Calculations on electron carriers in KMg(NH)(NH₂) (space group Pnma, No. 62) with HSE06 + SOC yield a Seebeck coefficient at 300 K (doping 1e+18 per cm³) of -383 μV/K, a Seebeck coefficient at 300 K (doping 1e+19 per cm³) of -194 μV/K and a Seebeck coefficient at 300 K (doping 1e+20 per cm³) of -59 μV/K.
With DFT-r2SCAN, we obtain for K2NiF4-type Ca2SiO4 (space group I4/mmm) (at 300 K) a frequency below which heat is carried in 100 nm grains (50%) of 168 cm-1 and a frequency below which heat is carried in 100 nm grains (90%) of 482 cm-1.
With r2SCAN+rVV10, we obtain for C₁₀H₁₁NO₄S (space group P1̄, No. 2) a volume of 9.8 Å³/atom.
Calculations on the vacancy-Te pair (V_Si–Te_Si) in diamond cubic Si with DFT-HSE06 (remark: the host may rearrange around v_Si(-2)) yield a binding energy (positive if they attract) (Te_Si(+1) + v_Si(-2) → Te_Si–v_Si(-1)) of 2.81 eV and a binding energy (positive if they attract) (Te_Si(0) + v_Si(-2) → Te_Si–v_Si(-2)) of 2.77 eV.
With DFT-r2SCAN, we obtain for SrCrU₂N₅ (space group Immm, No. 71) an electron effective mass of 2.90 m_e.
Experimentally, Ba3Ce2(CO3)5F2 (C2/m) has a refractive index of 1.735 (cebaite-(Ce), monoclinic, at 589 nm, middle principal value). With r2SCAN+U shifted to the HSE06 gap, we obtain for cebaite-(Ce) (Ba₃Ce₂(CO₃)₅F₂) a refractive index at 589 nm (at 12° from c) of 1.58, a refractive index at 589 nm (along b) of 1.71 and a refractive index at 589 nm (at 17° from a) of 1.71.
Calculations on ZrRhSi (space group Pnma, No. 62) with DFT-r2SCAN yield a phonon energy below which half of the resistivity at 77 K lies of 16 meV.
Calculations on the (110) surface of GaAl2P3 (space group Cmc21) (7.6 Å film) with SCAN yield a surface ionization energy of 5.97 eV.